DFT results

| Formula | Symmetry | Theory | Energy of mixing from Sr2BeAs2 and Ba2BeAs2 in the Cmc21 structure [meV/atom] |
|---|---|---|---|
| BaSrBeAs2 | No. 8 | HSEsol | 9.977 |